Computed values

1. HfSeH₂ in R3m, no. 160: mBEEF computed bandgap 0.80 eV
2. RbYCuBr₆ in P1, no. 1: DFT-HSE06 computed bandgap 2.15 eV
3. ordered In₀.₇₅Al₀.₂₅P₀.₇₅As₀.₂₅ in Amm2, no. 38, +2.4% (010) biaxial strain, out-of-plane dimension fixed: DFT-HSE06 computed bandgap 1.16 eV
4. TaNb3Ru4 in P4/mmm, (110) surface, 6.4 Å film: HSE12s computed bandgap 0.00 eV